Calculated properties

According to MACE-MPA-0 (machine-learned potential), RuPt (P4/mmm) has a volume of the unit cell (Z = 1) of 29.27 Å³.

According to DFT-r2SCAN, tetragonal AgAcPH (P4/nmm, no. 129) has a volume of the unit cell (8 atoms) of 152.8 Å³.

At the MACE-MPA-0 (machine-learned potential) level, CrWN2 (P-62m) shows a volume of the unit cell of 108.7 Å³, a number of atoms in the cell of 12 and a volume per atom of 9.056 Å³.

According to DFT-r2SCAN, orthorhombic HgF2 (Cmce, no. 64) has a volume of the unit cell of 177.2 Å³, a number of atoms in the cell of 12 and a volume per atom of 14.77 Å³.

According to GFN1-xTB (tight binding), orthorhombic B6P4SbAs (C222, no. 21) has a volume of the unit cell (Z = 2) of 308.2 Å³ and a volume per atom of 12.84 Å³.

According to PET-OMat-S (machine-learned potential), δ′-NbN (P63/mmc) has a volume of the unit cell of 44.53 Å³ and a number of formula units Z of 2.

At the DFT-PBEsol level, Rb2LiAlF6 (P-3m1) shows a volume of the unit cell (Z = 1) of 147.3 Å³.

At the DFT-r2SCAN level, hexagonal K3LaSi2O7 (P6_3/mmc, no. 194) shows a volume of the unit cell of 443.3 Å³ and a number of formula units Z of 2.

At the DFT-PBE level, trigonal Al3NP2 (P3m1, no. 156) shows a volume of the unit cell of 103.1 Å³, a number of formula units Z of 1 and a volume per atom of 17.18 Å³.

According to r2SCAN+U+rVV10, orthorhombic RbTiCl3 (Cmcm, no. 63) has a volume of the unit cell of 523.4 Å³ and a number of atoms in the cell of 20.

According to HISS+SOC, monoclinic MgAgAl4 (C2/m, no. 12) has a volume of the unit cell of 207.9 Å³ and a number of atoms in the cell of 12.

At the DFT-r2SCAN level, Zn2SnGeAs4 (I-4) shows a volume of the unit cell of 382.6 Å³ and a number of atoms in the cell of 16.